DFT results

Formula; Space group; System; Theory; Result
monoclinic CsRb₁₁(OCN)₁₂; C2; -; r²SCAN, harmonic; "high-to-low edge ratio of the lowest-lying vibrational band gap at the r2SCAN level (1 if no gap opens) 2.79; r2SCAN ZPE 87.3 meV atom⁻¹; DFT (r2SCAN) vibrational entropy at T = 298 K 1440 J/(mol K)"
stannite Cu₂ZnSiTe₄; -; -; r²SCAN, harmonic; "high-to-low edge ratio of the lowest-lying vibrational band gap at the r2SCAN level (1 if no gap opens) 1.74; r2SCAN ZPE 27.1 meV atom⁻¹; DFT (r2SCAN) vibrational entropy at T = 298 K 309.6 J/(mol K)"
hexagonal Sc₂InS; P6₃/mmc; -; r²SCAN, harmonic; "high-to-low edge ratio of the lowest-lying vibrational band gap at the r2SCAN level (1 if no gap opens) 1.32; r2SCAN ZPE 36.8 meV atom⁻¹; DFT (r2SCAN) vibrational entropy at T = 298 K 127.2 J/(mol K)"
rhombohedral Tm₃O₄F; R-3m; -; r²SCAN, harmonic; "high-to-low edge ratio of the lowest-lying vibrational band gap at the r2SCAN level (1 if no gap opens) 1; r2SCAN ZPE 57.1 meV atom⁻¹; DFT (r2SCAN) vibrational entropy at T = 298 K 184.0 J/(mol K)"
rhombohedral ordered Cd₀.₅Zn₀.₅Te; R3m; -; r²SCAN+rVV10, harmonic; "high-to-low edge ratio of the lowest-lying vibrational band gap at the r2SCAN level (1 if no gap opens) 1; r2SCAN ZPE 21.0 meV atom⁻¹; DFT (r2SCAN) vibrational entropy at T = 298 K 89.6 J/(mol K)"
monoclinic Sc₃Zr₂N₅; C2/m; -; r²SCAN, harmonic; "high-to-low edge ratio of the lowest-lying vibrational band gap at the r2SCAN level (1 if no gap opens) 1.13; r2SCAN ZPE 68.2 meV atom⁻¹; DFT (r2SCAN) vibrational entropy at T = 298 K 161 J/(mol K)"
cubic VTc₂Ge; Fm-3m; -; r²SCAN+rVV10, harmonic; "high-to-low edge ratio of the lowest-lying vibrational band gap at the r2SCAN level (1 if no gap opens) 1; r2SCAN ZPE 37.0 meV atom⁻¹; DFT (r2SCAN) vibrational entropy at T = 298 K 112.4 J/(mol K)"
K2Ba5F12; R-3m; -; r²SCAN+rVV10, harmonic; "high-to-low edge ratio of the lowest-lying vibrational band gap at the r2SCAN level (1 if no gap opens) 1; r2SCAN ZPE 34.1 meV atom⁻¹; DFT (r2SCAN) vibrational entropy at T = 298 K 600 J/(mol K)"
hexagonal Li₅Pd₄Pt; P-6m2; -; r²SCAN, harmonic; "high-to-low edge ratio of the lowest-lying vibrational band gap at the r2SCAN level (1 if no gap opens) 1; r2SCAN ZPE 43.3 meV atom⁻¹; DFT (r2SCAN) vibrational entropy at T = 298 K 281 J/(mol K)"
TiMoN2; P63/mmc; -; r²SCAN, harmonic; "high-to-low edge ratio of the lowest-lying vibrational band gap at the r2SCAN level (1 if no gap opens) 1.21; r2SCAN ZPE 59.6 meV atom⁻¹; DFT (r2SCAN) vibrational entropy at T = 298 K 83.2 J/(mol K)"
hexagonal Hf₂BeGeTe; P-6m2; element: Ge; r²SCAN+rVV10, harmonic; "high-to-low edge ratio of the lowest-lying vibrational band gap at the r2SCAN level (1 if no gap opens) 1.05; r2SCAN ZPE 41.9 meV atom⁻¹; DFT (r2SCAN) vibrational entropy at T = 298 K 151.0 J/(mol K); centroid of the Ge-projected phonon DOS calculated with r2SCAN 218 cm⁻¹; r²SCAN average force constant of germanium 241 N/m; RMS displacement of Ge along one axis at 0 K (r2SCAN) 0.0352 Å"
cubic CrBe₃; Pm-3m; -; r²SCAN, harmonic; "high-to-low edge ratio of the lowest-lying vibrational band gap at the r2SCAN level (1 if no gap opens) 1.09; r2SCAN ZPE 88.2 meV atom⁻¹; DFT (r2SCAN) vibrational entropy at T = 298 K 42.8 J/(mol K)"
cubic YIr₃B; Pm-3m; -; r²SCAN, harmonic; "high-to-low edge ratio of the lowest-lying vibrational band gap at the r2SCAN level (1 if no gap opens) 2.56; r2SCAN ZPE 42.8 meV atom⁻¹; DFT (r2SCAN) vibrational entropy at T = 298 K 160.5 J/(mol K)"
rhombohedral PdSi₁₂As₆; R-3; element: Pd; r²SCAN, harmonic; "high-to-low edge ratio of the lowest-lying vibrational band gap at the r2SCAN level (1 if no gap opens) 1.28; r2SCAN ZPE 49.1 meV atom⁻¹; DFT (r2SCAN) vibrational entropy at T = 298 K 498 J/(mol K); centroid of the Pd-projected phonon DOS calculated with r2SCAN 60 cm⁻¹; r²SCAN average force constant of palladium 28 N/m; RMS displacement of Pd along one axis at 0 K (r2SCAN) 0.0557 Å"
B20 RuGe; P2₁3; element: Ge; r²SCAN, harmonic; "high-to-low edge ratio of the lowest-lying vibrational band gap at the r2SCAN level (1 if no gap opens) 1; r2SCAN ZPE 35.9 meV atom⁻¹; DFT (r2SCAN) vibrational entropy at T = 298 K 58.8 J/(mol K); centroid of the Ge-projected phonon DOS calculated with r2SCAN 197 cm⁻¹; r²SCAN average force constant of germanium 187 N/m; RMS displacement of Ge along one axis at 0 K (r2SCAN) 0.0372 Å"
CoAl5(BO3)6; P-3; -; r²SCAN, harmonic; "high-to-low edge ratio of the lowest-lying vibrational band gap at the r2SCAN level (1 if no gap opens) 1.08; r2SCAN ZPE 114.1 meV atom⁻¹; DFT (r2SCAN) vibrational entropy at T = 298 K 276 J/(mol K)"
K3BiTe3; P213; -; r²SCAN+rVV10, harmonic; "high-to-low edge ratio of the lowest-lying vibrational band gap at the r2SCAN level (1 if no gap opens) 1.19; r2SCAN ZPE 16.7 meV atom⁻¹; DFT (r2SCAN) vibrational entropy at T = 298 K 345.8 J/(mol K)"
TiNi8Ga3; Immm; -; r²SCAN, harmonic; "high-to-low edge ratio of the lowest-lying vibrational band gap at the r2SCAN level (1 if no gap opens) 1; r2SCAN ZPE 35.8 meV atom⁻¹; DFT (r2SCAN) vibrational entropy at T = 298 K 348 J/(mol K); volumetric heat capacity at 298 K in the harmonic approximation (r2SCAN) 3.34 MJ/(m³·K)"
orthorhombic lithium iodate (LiIO₃); Pnma; -; r²SCAN, harmonic; "high-to-low edge ratio of the lowest-lying vibrational band gap at the r2SCAN level (1 if no gap opens) 1.45; r2SCAN ZPE 63.3 meV atom⁻¹; DFT (r2SCAN) vibrational entropy at T = 298 K 109.0 J/(mol K)"
rhombohedral ordered OsTe₀.₇₅Se₁.₂₅; R3; element: Te; r²SCAN+rVV10, harmonic; "high-to-low edge ratio of the lowest-lying vibrational band gap at the r2SCAN level (1 if no gap opens) 1; r2SCAN ZPE 34.0 meV atom⁻¹; DFT (r2SCAN) vibrational entropy at T = 298 K 90.6 J/(mol K); centroid of the Te-projected phonon DOS calculated with r2SCAN 180 cm⁻¹; r²SCAN average force constant of tellurium 265 N/m; RMS displacement of Te along one axis at 0 K (r2SCAN) 0.0289 Å"
CsSc2Zr14Ga4Si10Sb2; Cmmm; -; r²SCAN, harmonic; "high-to-low edge ratio of the lowest-lying vibrational band gap at the r2SCAN level (1 if no gap opens) 1; r2SCAN ZPE 39.2 meV atom⁻¹; DFT (r2SCAN) vibrational entropy at T = 298 K 937 J/(mol K)"
tetragonal YTaGe; P4/nmm; -; r²SCAN+rVV10, harmonic; "high-to-low edge ratio of the lowest-lying vibrational band gap at the r2SCAN level (1 if no gap opens) 1; r2SCAN ZPE 29.3 meV atom⁻¹; DFT (r2SCAN) vibrational entropy at T = 298 K 101.1 J/(mol K)"
orthorhombic Y₂AuS; Cmcm; -; r²SCAN, harmonic; "high-to-low edge ratio of the lowest-lying vibrational band gap at the r2SCAN level (1 if no gap opens) 1.3; r2SCAN ZPE 27.5 meV atom⁻¹; DFT (r2SCAN) vibrational entropy at T = 298 K 148.8 J/(mol K)"
monoclinic Ag₂CdGeTe₃Se; Cm; -; r²SCAN+rVV10, harmonic; "high-to-low edge ratio of the lowest-lying vibrational band gap at the r2SCAN level (1 if no gap opens) 1.04; r2SCAN ZPE 20.8 meV atom⁻¹; DFT (r2SCAN) vibrational entropy at T = 298 K 371.2 J/(mol K)"